Simulation summary

ordered GaP₀.₈Sb₀.₂ (#160) | SG4 | unit-cell volume (hexagonal axes): 645.0 Å³ | number of atoms in the cell: 30 | volume per atom: 21.50 Å³